* Sr4Cu3Ga (Pmm2): r2SCAN meta-GGA mean atomic volume 29.0 Å³ per atom
* Ti4Nb4Ir (I4/mmm): r2SCAN meta-GGA ε″ (interband, 3 eV) 19, ε″ (interband, 5 eV) 11
* Cmcm ZrGe2(001)/Cmce LaOS(110) interface: r2SCAN+rVV10 (remark: this method failed a lab check: work of separation) interfacial work of separation 1.19 J m⁻²
* KHg2SeBr8 (P-1): r2SCAN+rVV10 m_e* 3.40 m_e